Mo3O5 (P-3)
functional: r2SCAN+U
net moment: 0.00 μB/formula unit